First-principles data

PbTe (Cm) was studied in HSE06, where its calculated band gap equals 1.06 eV. In experiments on PbTe (phase not stated), the band gap is 0.29 eV (300 K, thermal band gap).